Calculated properties

We ran r2SCAN+SOC on cubic FeNa6H8 (Fm-3m) and found that its split-off energy Δso is 0.080 eV, its spin splitting of the valence band is 0.00 meV, its spin-splitting parameter α of the valence band is 0.00 eV Å, its spin-splitting energy ΔE (CB) is 0.00 meV and its CB spin-splitting coefficient α is 0.00 eV Å.